Computed values

Crystal; Space group; Theory; Result
AgAu₅Pd₂; Pbam; r2SCAN meta-GGA; "ε_2 at 3 eV excluding the intraband (Drude) term 12; ε_2 at 5 eV excluding the intraband (Drude) term 4.9"
Al₂Cu₄Zn₃; P3̄m1; r2SCAN meta-GGA; "ε_2 at 0.5 eV excluding the intraband (Drude) term 9.4; ε_2 at 0.75 eV excluding the intraband (Drude) term 6.1; ε_2 at 1 eV excluding the intraband (Drude) term 5.5; ε_2 at 1.25 eV excluding the intraband (Drude) term 4.8; ε_2 at 1.5 eV excluding the intraband (Drude) term 9.6; ε_2 at 2 eV excluding the intraband (Drude) term 32"
In₆La₅Y; Immm; r2SCAN meta-GGA; "ε_2 at 3 eV excluding the intraband (Drude) term 9.8; ε_2 at 5 eV excluding the intraband (Drude) term 5.0"
ScZrAuIn; P4mm; r2SCAN meta-GGA; "ε_2 at 3 eV excluding the intraband (Drude) term 13; ε_2 at 5 eV excluding the intraband (Drude) term 11"
BNi₃Si; C2/m; r2SCAN meta-GGA; "ε_2 at 0.5 eV excluding the intraband (Drude) term 30; ε_2 at 0.75 eV excluding the intraband (Drude) term 32; ε_2 at 1 eV excluding the intraband (Drude) term 34; ε_2 at 1.25 eV excluding the intraband (Drude) term 36; ε_2 at 1.5 eV excluding the intraband (Drude) term 29; ε_2 at 2 eV excluding the intraband (Drude) term 20"
NiPd2Pt; P4mm; r2SCAN meta-GGA; "ε_2 at 3 eV excluding the intraband (Drude) term 11; ε_2 at 5 eV excluding the intraband (Drude) term 4.7"
SrTl₃; Pm3̄m; r2SCAN meta-GGA; "ε_2 at 0.5 eV excluding the intraband (Drude) term 86; ε_2 at 0.75 eV excluding the intraband (Drude) term 42; ε_2 at 1 eV excluding the intraband (Drude) term 33; ε_2 at 1.25 eV excluding the intraband (Drude) term 21; ε_2 at 1.5 eV excluding the intraband (Drude) term 14; ε_2 at 2 eV excluding the intraband (Drude) term 5.8"
AlCu₈Zn₂; C2/m; r2SCAN meta-GGA; "ε_2 at 0.5 eV excluding the intraband (Drude) term 52; ε_2 at 0.75 eV excluding the intraband (Drude) term 40; ε_2 at 1 eV excluding the intraband (Drude) term 15; ε_2 at 1.25 eV excluding the intraband (Drude) term 6.5; ε_2 at 1.5 eV excluding the intraband (Drude) term 3.6; ε_2 at 2 eV excluding the intraband (Drude) term 1.8"
Sc2IrPd; Fm-3m; r2SCAN meta-GGA; "ε_2 at 0.5 eV excluding the intraband (Drude) term 16; ε_2 at 0.75 eV excluding the intraband (Drude) term 26; ε_2 at 1 eV excluding the intraband (Drude) term 36; ε_2 at 1.25 eV excluding the intraband (Drude) term 27; ε_2 at 1.5 eV excluding the intraband (Drude) term 21; ε_2 at 2 eV excluding the intraband (Drude) term 9.7"
AlCaGaSr; Amm2; r2SCAN meta-GGA; "ε_2 at 0.5 eV excluding the intraband (Drude) term 26; ε_2 at 0.75 eV excluding the intraband (Drude) term 18; ε_2 at 1 eV excluding the intraband (Drude) term 19; ε_2 at 1.25 eV excluding the intraband (Drude) term 21; ε_2 at 1.5 eV excluding the intraband (Drude) term 17; ε_2 at 2 eV excluding the intraband (Drude) term 11"
CaPdAuGa2; I-4m2; r2SCAN meta-GGA; "ε_2 at 3 eV excluding the intraband (Drude) term 4.9; ε_2 at 5 eV excluding the intraband (Drude) term 6.3"
CoIrNbZn; F4̄3m; r2SCAN meta-GGA; "ε_2 at 3 eV excluding the intraband (Drude) term 32; ε_2 at 5 eV excluding the intraband (Drude) term 11"
Nb3VMn4; P4/mmm; r2SCAN meta-GGA; "ε_2 at 3 eV excluding the intraband (Drude) term 25; ε_2 at 5 eV excluding the intraband (Drude) term 14"
Ba₆Br₃ClP₂; C2/m; r2SCAN+rVV10; "ε_2 at 3 eV excluding the intraband (Drude) term 2.6; ε_2 at 5 eV excluding the intraband (Drude) term 2.9"
Hf₂MgN₆Ti₃; C2/m; r2SCAN meta-GGA; "ε_2 at 0.5 eV excluding the intraband (Drude) term 53; ε_2 at 0.75 eV excluding the intraband (Drude) term 48; ε_2 at 1 eV excluding the intraband (Drude) term 30; ε_2 at 1.25 eV excluding the intraband (Drude) term 14; ε_2 at 1.5 eV excluding the intraband (Drude) term 9.9; ε_2 at 2 eV excluding the intraband (Drude) term 5.1"
CuIr₈; I4/mmm; r2SCAN meta-GGA; "ε_2 at 0.5 eV excluding the intraband (Drude) term 332; ε_2 at 0.75 eV excluding the intraband (Drude) term 161; ε_2 at 1 eV excluding the intraband (Drude) term 78; ε_2 at 1.25 eV excluding the intraband (Drude) term 59; ε_2 at 1.5 eV excluding the intraband (Drude) term 53; ε_2 at 2 eV excluding the intraband (Drude) term 38"
La₂Pd₃RhSb₄; P4̄m2; r2SCAN meta-GGA; "ε_2 at 3 eV excluding the intraband (Drude) term 11; ε_2 at 5 eV excluding the intraband (Drude) term 8.9"
CuNdSb₂; P4/nmm; r2SCAN meta-GGA; "ε_2 at 3 eV excluding the intraband (Drude) term 17; ε_2 at 5 eV excluding the intraband (Drude) term 8.4"
La₂Ni₃Si₄Zn; P4̄m2; r2SCAN meta-GGA; "ε_2 at 0.5 eV excluding the intraband (Drude) term 47; ε_2 at 0.75 eV excluding the intraband (Drude) term 30; ε_2 at 1 eV excluding the intraband (Drude) term 28; ε_2 at 1.25 eV excluding the intraband (Drude) term 17; ε_2 at 1.5 eV excluding the intraband (Drude) term 14; ε_2 at 2 eV excluding the intraband (Drude) term 14"
Ba₃Bi₂O₉Zn; P3̄m1; r2SCAN meta-GGA; "ε_2 at 3 eV excluding the intraband (Drude) term 1.5; ε_2 at 5 eV excluding the intraband (Drude) term 2.0"
SrAu6In4; P-6; r2SCAN meta-GGA; "ε_2 at 3 eV excluding the intraband (Drude) term 8.9; ε_2 at 5 eV excluding the intraband (Drude) term 3.7"
Ag₃InZn₄; Pmma; r2SCAN meta-GGA; "ε_2 at 3 eV excluding the intraband (Drude) term 7.5; ε_2 at 5 eV excluding the intraband (Drude) term 2.4"
ordered NbAs₀.₅P₀.₅; Imm2; r2SCAN meta-GGA; "ε_2 at 0.5 eV excluding the intraband (Drude) term 36; ε_2 at 0.75 eV excluding the intraband (Drude) term 33; ε_2 at 1 eV excluding the intraband (Drude) term 29; ε_2 at 1.25 eV excluding the intraband (Drude) term 21; ε_2 at 1.5 eV excluding the intraband (Drude) term 22; ε_2 at 2 eV excluding the intraband (Drude) term 23"
Al₂BaSi₂; I4/mmm; r2SCAN meta-GGA; "ε_2 at 3 eV excluding the intraband (Drude) term 19; ε_2 at 5 eV excluding the intraband (Drude) term 5.9"
CoGa₁₀La₂; I4/mmm; r2SCAN meta-GGA; "ε_2 at 0.5 eV excluding the intraband (Drude) term 89; ε_2 at 0.75 eV excluding the intraband (Drude) term 45; ε_2 at 1 eV excluding the intraband (Drude) term 32; ε_2 at 1.25 eV excluding the intraband (Drude) term 29; ε_2 at 1.5 eV excluding the intraband (Drude) term 35; ε_2 at 2 eV excluding the intraband (Drude) term 31"
La3Al2O7; I4/mmm; r2SCAN meta-GGA; "ε_2 at 3 eV excluding the intraband (Drude) term 1.6; ε_2 at 5 eV excluding the intraband (Drude) term 0.76"
SrSnSi; C2/m; r2SCAN meta-GGA; "ε_2 at 3 eV excluding the intraband (Drude) term 15; ε_2 at 5 eV excluding the intraband (Drude) term 6.5"
AuPt₄Sb₃Sr₂; P4̄m2; r2SCAN meta-GGA; "ε_2 at 0.5 eV excluding the intraband (Drude) term 26; ε_2 at 0.75 eV excluding the intraband (Drude) term 23; ε_2 at 1 eV excluding the intraband (Drude) term 18; ε_2 at 1.25 eV excluding the intraband (Drude) term 18; ε_2 at 1.5 eV excluding the intraband (Drude) term 16; ε_2 at 2 eV excluding the intraband (Drude) term 16"
Al₄NiSc; Cmcm; r2SCAN meta-GGA; "ε_2 at 3 eV excluding the intraband (Drude) term 18; ε_2 at 5 eV excluding the intraband (Drude) term 8.9"
PdSc₂Sn; P2₁/m; r2SCAN meta-GGA; "ε_2 at 3 eV excluding the intraband (Drude) term 10; ε_2 at 5 eV excluding the intraband (Drude) term 9.8"
MgPt₂Si; Cmcm; r2SCAN meta-GGA; "ε_2 at 0.5 eV excluding the intraband (Drude) term 36; ε_2 at 0.75 eV excluding the intraband (Drude) term 31; ε_2 at 1 eV excluding the intraband (Drude) term 21; ε_2 at 1.25 eV excluding the intraband (Drude) term 21; ε_2 at 1.5 eV excluding the intraband (Drude) term 20; ε_2 at 2 eV excluding the intraband (Drude) term 14"
TaNb2S6; C2/m; r2SCAN+rVV10; "ε_2 at 0.5 eV excluding the intraband (Drude) term 9.7; ε_2 at 0.75 eV excluding the intraband (Drude) term 7.0; ε_2 at 1 eV excluding the intraband (Drude) term 25; ε_2 at 1.25 eV excluding the intraband (Drude) term 14; ε_2 at 1.5 eV excluding the intraband (Drude) term 14; ε_2 at 2 eV excluding the intraband (Drude) term 6.4"